DFT results

monoclinic SrAu$_{11}$Zn in C2/m, monoclinic; r²SCAN; volume of the unit cell 493.7 Å³; number of atoms in the cell 26
Sr2ScPd3As4 in P-4m2; r²SCAN; volume of the unit cell (Z = 1) 208.9 Å³; volume per atom 20.89 Å³
monoclinic BaHg(CO$_{3}$)$_{2}$ in P2$_{1}$/c, monoclinic; r²SCAN; volume of the unit cell (20 atoms) 315.2 Å³
monoclinic Pb$_{2}$Zn$_{2}$STe$_{2}$Se in Pm, monoclinic; BEEF-vdW; volume of the unit cell (8 atoms) 246.9 Å³